First-principles data

* Ag₂PbGeSe₄ (I222): r2SCAN+rVV10 energy above the convex hull 21 meV per atom, energy of cohesion 3.36 eV per atom, density 6.79 g/cm3, formation energy per atom including spin-orbit coupling -0.290 eV per atom
* Cs₄InBr₆ (P4/mnc): r2SCAN+rVV10 energy above the convex hull 80 meV per atom, energy of cohesion 3.03 eV per atom, density 4.27 g/cm3
* Cs₂TlI₃ (Immm): r2SCAN+rVV10 energy above the convex hull 51 meV per atom, energy of cohesion 2.77 eV per atom, density 4.59 g/cm3, formation energy per atom including spin-orbit coupling -1.355 eV per atom
* Li₃TmSc₂Se₆ (C2/m): r²SCAN (remark: 4f levels left out) energy above the convex hull 3 meV per atom, density 4.91 g/cm3
* CoSc2IO8 (Cmmm): r²SCAN energy above the convex hull 24 meV per atom, energy of cohesion 5.02 eV per atom, density 4.90 g/cm3, formation energy per atom including spin-orbit coupling -1.950 eV per atom
* Mg₅O₄(OH)₂ (P3̄m1): r2SCAN+rVV10 energy above the convex hull 17 meV per atom, energy of cohesion 4.95 eV per atom, density 3.21 g/cm3
* RbAuThSe₃ (Cmcm): r2SCAN+rVV10 energy above the convex hull 0.0 meV per atom, energy of cohesion 4.65 eV per atom, density 7.17 g/cm3, formation energy per atom including spin-orbit coupling -1.465 eV per atom
* kovdorskite (Mg₂(PO₄)(OH)·3H₂O): r²SCAN energy above the convex hull 0.0 meV per atom, energy of cohesion 4.38 eV per atom, density 2.33 g/cm3
* Rb₂SeOF₄ (Cmcm): r²SCAN energy above the convex hull 0.0 meV per atom, energy of cohesion 3.58 eV per atom, density 3.92 g/cm3
* TlSc(BO₃)₂ (R3̄): r²SCAN energy above the convex hull 0.0 meV per atom, energy of cohesion 6.05 eV per atom, density 5.67 g/cm3, formation energy per atom including spin-orbit coupling -2.486 eV per atom
* Li₂Ba₂NpS₅ (C2/m): r²SCAN energy above the convex hull 0.0 meV per atom, energy of cohesion 4.69 eV per atom, density 4.64 g/cm3, formation energy per atom including spin-orbit coupling -2.054 eV per atom
* Ra₂NiPoO₆ (R3̄m): r2SCAN+U energy above the convex hull 0.0 meV per atom, density 8.79 g/cm3, formation energy per atom including spin-orbit coupling -1.834 eV per atom
* TlNpNbO₆ (P3̄1c): r²SCAN energy above the convex hull 68 meV per atom, energy of cohesion 5.90 eV per atom, density 6.60 g/cm3, formation energy per atom including spin-orbit coupling -2.585 eV per atom
* sulphuryl chloride (Fdd2): r2SCAN+rVV10 energy above the convex hull 0.0 meV per atom, energy of cohesion 3.15 eV per atom, density 2.16 g/cm3
* Ba₃AsP₂ (P6̄2m): r2SCAN+rVV10 energy above the convex hull 24 meV per atom, energy of cohesion 4.06 eV per atom, density 4.46 g/cm3
* Gd2ReO5 (P4/n): r²SCAN energy above the convex hull 0.0 meV per atom, energy of cohesion 6.74 eV per atom, density 9.18 g/cm3, formation energy per atom including spin-orbit coupling -3.009 eV per atom
* BaThF₆ (P1̄): r²SCAN energy above the convex hull 0.0 meV per atom, energy of cohesion 6.04 eV per atom, density 6.18 g/cm3, formation energy per atom including spin-orbit coupling -4.385 eV per atom [lab value: BaThF6 (phase not stated): density 6.7 g/cm³]
* MgNi₄CoO₈ (P1̄): r2SCAN+U energy above the convex hull 30 meV per atom, density 5.31 g/cm3
* TlSr₂AcS₄ (P2/m): r2SCAN+rVV10 energy above the convex hull 73 meV per atom, energy of cohesion 4.86 eV per atom, density 5.33 g/cm3, formation energy per atom including spin-orbit coupling -2.040 eV per atom
* RaSrEuBiO6 (P-1): r²SCAN energy above the convex hull 27 meV per atom, energy of cohesion 4.90 eV per atom, density 7.95 g/cm3, formation energy per atom including spin-orbit coupling -2.379 eV per atom
* TeSe (P2₁2₁2₁): r2SCAN+rVV10 energy above the convex hull 83 meV per atom, energy of cohesion 2.54 eV per atom, density 4.92 g/cm3, formation energy per atom including spin-orbit coupling 0.066 eV per atom
* LiCrBO3 (P-1): r2SCAN+U energy above the convex hull 111 meV per atom, density 3.33 g/cm3
* Pb₂(HF₂)F₃ (Cmcm): r2SCAN+rVV10 energy above the convex hull 134 meV per atom, energy of cohesion 3.87 eV per atom, density 4.90 g/cm3, formation energy per atom including spin-orbit coupling -2.160 eV per atom
* K₃MnS₃ (P2₁/c): r2SCAN+rVV10 energy above the convex hull 30 meV per atom, energy of cohesion 3.46 eV per atom, density 2.36 g/cm3